DFT results

With PET-OMat-S (machine-learned potential), we obtain for trigonal CoPtFe (space group P3m1, trigonal) a unit cell volume (Z = 1) of 39.27 Å³. With DFT-r2SCAN, we obtain for SrCa3Cu4N4 (space group P-42m) a cell volume of 188.3 Å³, a number of formula units Z of 1 and a volume per atom of 15.69 Å³. With DFT-r2SCAN, we obtain for orthorhombic Lu2NiZnSi2 (space group Pmm2, orthorhombic) a cell volume (Z = 1) of 104.9 Å³ and a volume per atom of 17.48 Å³. With r2SCAN+rVV10, we obtain for monoclinic RbV5Se8 (space group C2/m, monoclinic) a unit cell volume of 590.2 Å³, a number of atoms in the cell of 28 and a volume per atom of 21.08 Å³. Calculations on gray tin (tin) with DFT-r2SCAN yield a unit cell volume (8 atoms) of 282.9 Å³. Calculations on triclinic LiMn2GeO6 (space group P-1, triclinic) with r2SCAN+U yield a volume of the unit cell (Z = 2) of 207.0 Å³. With DFT-r2SCAN, we obtain for Y6PtZn5 (space group Cmmm) a unit-cell volume of 534.8 Å³ and a number of formula units Z of 2. With DFT-PBE, we obtain for wurtzite indium antimonide a unit cell volume of 146.1 Å³, a number of formula units Z of 2 and a volume per atom of 36.52 Å³. With r2SCAN+SOC, we obtain for tetragonal Rb2SCl4IBr (space group I4mm, tetragonal) a unit cell volume of 552.6 Å³, a number of atoms in the cell of 18 and a volume per atom of 30.70 Å³. With revTPSS, we obtain for tetragonal TiAg2Zn (space group I4/mmm, tetragonal) a conventional cell volume (Z = 2) of 125.4 Å³ and a volume per atom of 15.67 Å³. Calculations on orthorhombic ScPd2Ge (space group Pnma, orthorhombic) with DFT-r2SCAN yield a volume of the conventional unit cell (Z = 4) of 268.2 Å³ and a volume per atom of 16.76 Å³. Calculations on tetragonal AgCuZnPbSe4 (space group I-4, tetragonal) with PET-OMat-S (machine-learned potential) yield a conventional cell volume (Z = 2) of 420.1 Å³ and a volume per atom of 26.26 Å³. With DFT-PBEsol, we obtain for monoclinic IrNi3Ge2Si2 (space group Pm, monoclinic) a volume of the conventional unit cell of 104.9 Å³ and a number of atoms in the cell of 8. Calculations on cubic Sc3GaN (space group Pm-3m, cubic) with DFT-PBEsol yield a unit cell volume (5 atoms) of 81.75 Å³ and a volume per atom of 16.35 Å³. With DFT-r2SCAN, we obtain for monoclinic Sr3Lu2O6 (space group C2/m, monoclinic) a unit cell volume (22 atoms) of 355.5 Å³. Calculations on NbTi3Si8 (space group Pmm2) with MACE-MPA-0 (machine-learned potential) yield a unit cell volume of 173.5 Å³ and a number of formula units Z of 1.